First-principles data

DFT-r2SCAN run on tetragonal MgZr₃Zn₄ (space group I4/mmm) finished: energy above hull = 12 meV/atom, cohesive energy = 3.37 eV/atom, states at Fermi level = 0.34 per eV per atom, unenhanced Sommerfeld coefficient = 6.48 mJ/(mol K²), density = 6.49 g/cm³
DFT-r2SCAN run on tetragonal LaCu₄ (space group I4/mmm) finished: energy above hull = 53 meV/atom, cohesive energy = 4.00 eV/atom, states at Fermi level = 0.50 per eV per atom, unenhanced Sommerfeld coefficient = 5.95 mJ/(mol K²), density = 7.68 g/cm³
DFT-r2SCAN run on rhombohedral SrMg₂Au₂Zn₂ (space group R3̄m) finished: energy above hull = 25 meV/atom, cohesive energy = 2.64 eV/atom, states at Fermi level = 0.44 per eV per atom, unenhanced Sommerfeld coefficient = 7.28 mJ/(mol K²), density = 7.26 g/cm³, formation energy with spin-orbit coupling = -0.518 eV/atom
DFT-r2SCAN run on Ti5Ga2Sn2 (space group P21/c) finished: energy above hull = 82 meV/atom, cohesive energy = 4.38 eV/atom, states at Fermi level = 0.65 per eV per atom, unenhanced Sommerfeld coefficient = 13.77 mJ/(mol K²), density = 6.28 g/cm³, formation energy with spin-orbit coupling = -0.420 eV/atom
DFT-r2SCAN run on hexagonal SrAuAs (space group P6₃/mmc) finished: energy above hull = 0.0 meV/atom, cohesive energy = 3.76 eV/atom, states at Fermi level = 0.03 per eV per atom, unenhanced Sommerfeld coefficient = 0.24 mJ/(mol K²), density = 8.03 g/cm³, formation energy with spin-orbit coupling = -1.068 eV/atom
DFT-r2SCAN run on L21 HoCu₂In finished: energy above hull = 31 meV/atom, states at Fermi level = 0.32 per eV per atom, unenhanced Sommerfeld coefficient = 3.04 mJ/(mol K²), density = 9.61 g/cm³
DFT-r2SCAN run on tetragonal SrTiNi₂ (space group P4/mmm) finished: energy above hull = 276 meV/atom, cohesive energy = 4.00 eV/atom, states at Fermi level = 0.68 per eV per atom, unenhanced Sommerfeld coefficient = 6.44 mJ/(mol K²), density = 5.97 g/cm³
r2SCAN+U+rVV10 run on monoclinic NaV₂Cl₈ (space group C2/m) finished: energy above hull = 99 meV/atom, states at Fermi level = 0.42 per eV per atom, unenhanced Sommerfeld coefficient = 10.8 mJ/(mol K²), density = 2.20 g/cm³
DFT-r2SCAN run on tetragonal Sc₂TiZn (space group P4/mmm) finished: energy above hull = 68 meV/atom, cohesive energy = 3.71 eV/atom, states at Fermi level = 0.58 per eV per atom, unenhanced Sommerfeld coefficient = 5.48 mJ/(mol K²), density = 4.23 g/cm³
DFT-r2SCAN run on tetragonal Sc₅IrCu₄ (space group P4/mmm) finished: energy above hull = 20 meV/atom, cohesive energy = 4.73 eV/atom, states at Fermi level = 0.60 per eV per atom, unenhanced Sommerfeld coefficient = 14.1 mJ/(mol K²), density = 6.61 g/cm³, formation energy with spin-orbit coupling = -0.439 eV/atom
DFT-r2SCAN run on ScNiRhIn (space group F-43m) finished: energy above hull = 54 meV/atom, cohesive energy = 4.77 eV/atom, states at Fermi level = 0.74 per eV per atom, unenhanced Sommerfeld coefficient = 6.96 mJ/(mol K²), density = 8.40 g/cm³
DFT-r2SCAN run on tetragonal Ba₂Ir₃AgSn₄ (space group P4̄m2) finished: energy above hull = 55 meV/atom, cohesive energy = 4.58 eV/atom, states at Fermi level = 0.70 per eV per atom, unenhanced Sommerfeld coefficient = 16.4 mJ/(mol K²), density = 9.90 g/cm³, formation energy with spin-orbit coupling = -0.430 eV/atom
DFT-r2SCAN run on orthorhombic Sc₆PtGa₂ (space group Immm) finished: energy above hull = 54 meV/atom, cohesive energy = 4.60 eV/atom, states at Fermi level = 0.59 per eV per atom, unenhanced Sommerfeld coefficient = 12.51 mJ/(mol K²), density = 5.40 g/cm³, formation energy with spin-orbit coupling = -0.656 eV/atom
DFT-r2SCAN run on MgMnAlS4 (space group Imma) finished: energy above hull = 42 meV/atom, cohesive energy = 4.13 eV/atom, states at Fermi level = 0.22 per eV per atom, unenhanced Sommerfeld coefficient = 3.57 mJ/(mol K²), density = 2.91 g/cm³
DFT-r2SCAN run on tetragonal Mg₂VRh₅B₂ (space group P4/mbm) finished: energy above hull = 4 meV/atom, cohesive energy = 5.35 eV/atom, states at Fermi level = 0.27 per eV per atom, unenhanced Sommerfeld coefficient = 6.5 mJ/(mol K²), density = 8.31 g/cm³
r2SCAN+rVV10 run on rhombohedral Y₃In₃TiSe₈ (space group R3̄m) finished: energy above hull = 70 meV/atom, cohesive energy = 4.60 eV/atom, states at Fermi level = 0.07 per eV per atom, unenhanced Sommerfeld coefficient = 2.6 mJ/(mol K²), density = 5.11 g/cm³
DFT-r2SCAN run on trigonal Sr₃Al₂HfO₉ (space group P3̄m1) finished: energy above hull = 84 meV/atom, cohesive energy = 6.07 eV/atom, states at Fermi level = 0.33 per eV per atom, unenhanced Sommerfeld coefficient = 11.7 mJ/(mol K²), density = 5.94 g/cm³, formation energy with spin-orbit coupling = -3.103 eV/atom
DFT-r2SCAN run on YPdGa (space group P-6m2) finished: energy above hull = 41 meV/atom, cohesive energy = 4.59 eV/atom, states at Fermi level = 0.55 per eV per atom, unenhanced Sommerfeld coefficient = 3.93 mJ/(mol K²), density = 7.27 g/cm³
DFT-r2SCAN run on monoclinic ScRhP (space group P2₁/m) finished: energy above hull = 8 meV/atom, cohesive energy = 5.67 eV/atom, states at Fermi level = 0.54 per eV per atom, unenhanced Sommerfeld coefficient = 3.78 mJ/(mol K²), density = 6.55 g/cm³
DFT-r2SCAN run on cubic BaCaMgZn (space group F4̄3m) finished: energy above hull = 107 meV/atom, cohesive energy = 1.89 eV/atom, states at Fermi level = 0.80 per eV per atom, unenhanced Sommerfeld coefficient = 7.60 mJ/(mol K²), density = 3.39 g/cm³
DFT-r2SCAN run on SrMg8Ga4 (space group I4/mmm) finished: energy above hull = 45 meV/atom, cohesive energy = 2.25 eV/atom, states at Fermi level = 0.33 per eV per atom, unenhanced Sommerfeld coefficient = 10.0 mJ/(mol K²), density = 3.36 g/cm³
DFT-r2SCAN run on Mg3Ag2In (space group P4/mmm) finished: energy above hull = 6 meV/atom, cohesive energy = 2.39 eV/atom, states at Fermi level = 0.30 per eV per atom, unenhanced Sommerfeld coefficient = 4.26 mJ/(mol K²), density = 5.72 g/cm³
DFT-r2SCAN run on tetragonal FeBe₁₂ (space group I4/mmm) finished: energy above hull = 45 meV/atom, cohesive energy = 3.87 eV/atom, states at Fermi level = 0.20 per eV per atom, unenhanced Sommerfeld coefficient = 6.1 mJ/(mol K²), density = 2.58 g/cm³; vs expt.: density = 2.446 g/cm³ (X-ray density)
DFT-r2SCAN run on tetragonal BaPdAuGaSn (space group P4/nmm) finished: energy above hull = 57 meV/atom, cohesive energy = 3.82 eV/atom, states at Fermi level = 0.52 per eV per atom, unenhanced Sommerfeld coefficient = 6.05 mJ/(mol K²), density = 8.74 g/cm³, formation energy with spin-orbit coupling = -0.698 eV/atom